Simulation summary

r2SCAN+rVV10 run on film of orthorhombic Sr2Sn(100) on monoclinic InTaO4(010) finished: W_sep = 1.51 J/m2, shortest interfacial contact distance = 2.39 Å, dipole potential step across the interface = -1.69 eV
r2SCAN run on LaMgPt2Zn2 (space group #164) finished: occupation n_3d per Zn atom = 10, occupied Zn 3d band centre relative to EF = -7.47 eV
LDA run on CsRbHOCl (space group #1) (remark: doubtful: it includes the strain energy of another functional's geometry) finished: E_f = -1.75 eV atom⁻¹
r2SCAN+rVV10 run on CuSi2N3 (space group #36) finished: E_f = -0.92 eV atom⁻¹
r2SCAN with HSE06 band edges run on TaRh3 deposited on Ga2AsP(001) (remark: this method failed its lab check) finished: n-type Schottky barrier = 0.86 eV, p-type Schottky barrier = 0.95 eV
TPSS run on InCu4Sn (space group F-43m), on the lattice of AgCu4Sn finished: electronic DOS in a window of about ±0.2 eV centered on the Fermi energy = 0.234 states/eV per atom
r2SCAN+rVV10 with HSE06 band edges run on alpha-TiNBr, vacancy on the Ti sublattice, in equilibrium with the phases into which the crystal would decompose finished: E_f(q = -3, EF = E_VBM) = 9.14 eV, E_f(q = -4, EF = E_VBM) = 9.25 eV
r2SCAN with HSE06 band edges run on Ca5P8 (space group #12), As dopant on a P site, site 4i at 0.28 0 0.74, in the growth that favours it most finished: midgap formation energy = -0.02 eV
r2SCAN run on TaNb5 (space group #65) finished: bulk resistivity times mean free path along the axis where the product is largest = 5.19 ×10⁻¹⁶ Ω m²
r2SCAN run on Zr2TiIn (space group C2/m) finished: average QTAIM atomic volume of Zr = 20.2 Å^3, average QTAIM atomic volume of Ti = 17.0 Å^3, average QTAIM atomic volume of In = 28.2 Å^3
r2SCAN+U run on ScZrV2O6 (space group #1) finished: absolute value of eQV_zz/h at the zirconium nucleus = 18.1 MHz, highest ν_NQR(Zr) = 5.36 MHz
r2SCAN+rVV10 run on Cm6IrCl11 (space group C2/m) finished: average QTAIM atomic volume of Cm = 20.3 Å^3, average QTAIM atomic volume of Ir = 32.3 Å^3, average QTAIM atomic volume of Cl = 27.2 Å^3
PET-OMAD-S (machine-learned potential) run on LuCuSn2 (space group #129) finished: average volume per atom = 20.8 A^3/atom
r2SCAN run on Y3Zn2Ge4 (space group #12) finished: average net Bader charge per Y atom = 1.60 e, average net Bader charge per Zn atom = -0.04 e, average net Bader charge per Ge atom = -1.18 e
HSE06 run on Cu2ZnSiTe2Se2 (space group #42), (1 1 1) surface plane, terminated by half a plane of Zn over Se, from the bulk band edges finished: surface electron affinity = 4.56 eV
HSE06 run on LiMoS2 (space group #2) finished: calculated minimum direct band gap = 1.63 eV, calculated SOC-corrected band gap = 1.61 eV
r2SCAN+rVV10 with HSE06 band edges run on K5AuP2 (space group #194), Ba dopant on an Au site, in the growth that favours it most (remark: further charges may be stable) finished: E_f(q = +1, EF = E_VBM) = 0.95 eV
r2SCAN run on BiGaO3 (space group #14) finished: absolute value of eQV_zz/h at the gallium nucleus = 32.7 MHz, highest ν_NQR(Ga) = 16.6 MHz
r2SCAN run on CaLa2Si6 (space group #191) finished: C11 = 95.5 GPa, C12 = 95.1 GPa, C13 = 42.4 GPa, C33 = 121 GPa, C44 = 57.2 GPa
r2SCAN + SOC run on KZn(CO3)F (space group #188), valence-band holes finished: thermopower at 600 K for a doping level of 1e+18 cm⁻³ = 792 μV/K, thermopower at 600 K for a doping level of 1e+19 cm⁻³ = 593 μV/K, thermopower at 600 K for a doping level of 1e+20 cm⁻³ = 396 μV/K, thermopower at 600 K for a doping level of 1e+21 cm⁻³ = 204 μV/K
r2SCAN run on Rh3F4 (space group #148) finished: calculated minimum direct band gap = 0.55 eV
r2SCAN+rVV10 with HSE06 band edges run on single-layer Bi2Se3 contacted by HfN(100) (remark: the sheet didn't stay whole; this method failed a lab check: a barrier's change between two contacts, against spectra) finished: p-type Schottky barrier = 1.823 eV
HSE06 run on MoO2Br2 (space group #9) finished: calculated minimum direct band gap = 2.14 eV, calculated SOC-corrected band gap = 1.98 eV, calculated Eg^dir (with SOC) = 2.00 eV
HSE06 + SOC run on Sr2Ca(BO3)2 (space group #12), free carriers (electrons) finished: maximum power factor divided by relaxation time at room temperature = 3.2 ×10¹⁰ W/(m K² s), maximum power factor divided by relaxation time at 600 K = 8.9 ×10¹⁰ W/(m K² s), maximum power factor divided by relaxation time at 900 K = 16 ×10¹⁰ W/(m K² s)